## LuTaRu4Sn2 [P4/mmm]
HSE results
HSE06 bulk modulus: 215 GPa
shear modulus (HSE06): 129 GPa
Young's modulus calculated with HSE06: 321 GPa

## β-Ga2O3 [C2/m, no. 12]
HSE results
HSE06 bulk modulus: 182 GPa
shear modulus (HSE06): 80 GPa
Young's modulus calculated with HSE06: 208 GPa
observed: bulk modulus = 185 GPa (β, 298 K, Voigt average of measured single-crystal stiffnesses), shear modulus = 88 GPa (β, single crystal), Young's modulus = 228 GPa (β, Voigt average from measured single-crystal stiffnesses)

## Pb2Y2O7 [Fd-3m, no. 227]
HSE results
HSE06 bulk modulus: 163 GPa
shear modulus (HSE06): 81 GPa
Young's modulus calculated with HSE06: 208 GPa